First-principles data

rhombohedral TiWMoC₂ (R3m); PET-OMat-S (machine-learned potential); volume of the unit cell (hexagonal axes) 177.5 Å³; number of formula units Z 3; volume per atom 11.83 Å³
trigonal In₄Se₃S (P3m1); r²SCAN+D4; volume of the unit cell 232.6 Å³; number of formula units Z 1
trigonal Be₃Hg₃S₄Se₂ (P3m1); DFT-PBEsol; volume of the unit cell 241.7 Å³; number of formula units Z 1; volume per atom 20.14 Å³
trigonal NiAl₂ (P3̄m1); DFT-PBEsol; volume of the unit cell 40.55 Å³; number of atoms in the cell 3; volume per atom 13.52 Å³
W2Co3Al (Cmmm); r²SCAN+SOC; volume of the unit cell (Z = 2) 148.3 Å³
triclinic MnNi₁₅Cu₄ (P1̄); DFT-r2SCAN; volume of the unit cell (40 atoms) 433.6 Å³
trigonal PbGe₈Si₃ (P3m1); MACE-MPA-0 (machine-learned potential); volume of the unit cell 287.8 Å³; number of formula units Z 1; volume per atom 23.98 Å³
cubic Mg₂RuIn₂ (Pn3̄m); DFT-r2SCAN; volume of the unit cell 234.2 Å³; number of atoms in the cell 10
tetragonal MgSnSeTe (P4/mmm); vdW-DF-cx; volume of the unit cell 108.9 Å³; number of atoms in the cell 4
tetragonal Zr₄MnBi₂ (I4/mcm); DFT-r2SCAN; volume of the unit cell (28 atoms) 669.2 Å³; volume per atom 23.90 Å³
cubic NaCl (F4̄3m); DFT-PBE; volume of the unit cell 244.8 Å³; number of formula units Z 4; volume per atom 30.60 Å³
monoclinic La₂ZnNiS₆ (P2₁/c); r²SCAN+rVV10; volume of the unit cell 814.0 Å³; number of formula units Z 4
hexagonal TaMoRu₃Pt₃ (P6̄m2); rev-vdW-DF2; volume of the unit cell (8 atoms) 118.2 Å³; volume per atom 14.78 Å³
triclinic BaSrGeTe₅ (P1); DFT-PBEsol; volume of the unit cell 276.0 Å³; number of atoms in the cell 8
trigonal Sr₂CoZnO₂Se₂ (P3m1); DFT-r2SCAN; volume of the unit cell 163.6 Å³; number of formula units Z 1
orthorhombic ScSbS₃ (Pnma); HSE06+D3; volume of the unit cell 434.8 Å³; number of formula units Z 4